DFT results

Formula; Theory; Remark; Result
Ge(111) on a SrAl₄O₇(110) substrate; r²SCAN+rVV10; -; "work of separation 1.29 J m-2; minimum distance across the interface d_min 1.88 Å; interface dipole Δ 1.86 eV"
Pnma Sb2S3(101) on P4mm PbTiO3(100); r²SCAN+rVV10; -; "work of separation 0.59 J m-2; minimum distance across the interface d_min 2.16 Å; interface dipole Δ 1.07 eV"
baryte-structured BaSO₄(001)–CuPd(110) interface; r²SCAN+rVV10; this method failed a lab check: a work of adhesion's change between two substrates; "work of separation 0.58 J m-2; work of adhesion (capped at twice the metal surface energy) 0.58 J m-2; wetting angle 135 degrees"
AlInN₂(100) [wurtzite (11-20)] on a SiGe(110) substrate; r²SCAN+rVV10; -; "work of separation 2.19 J m-2; minimum distance across the interface d_min 1.71 Å; interface dipole Δ -0.82 eV"
BaAgP(0001) on a GeSe(100) substrate; r²SCAN+rVV10; -; "work of separation 0.63 J m-2; minimum distance across the interface d_min 3.46 Å"
Pt₃Si(110) on a tetragonal YSi₂(001) substrate; r²SCAN+rVV10; -; "work of separation 3.75 J m-2; minimum distance across the interface d_min 2.31 Å; ΔΦ (Pt₃Si relative to YSi₂) 0.94 eV"
Pnma SrZrO3(001) on Amm2 BaTiO3(010), fit 3; r²SCAN+rVV10; -; "work of separation 2.80 J m-2; minimum distance across the interface d_min 2.01 Å; interface dipole Δ 0.160 eV"
Ta₂N(0001) on a BaMg₂Sb₂(0001) substrate; r²SCAN+rVV10; this method failed a lab check: work of separation; work of separation 2.11 J m-2